Simulation summary

r2SCAN+rVV10 run on V2OF5 in P1 finished: conventional cell volume (Z = 1) = 95.12 Å³, volume per atom = 11.89 Å³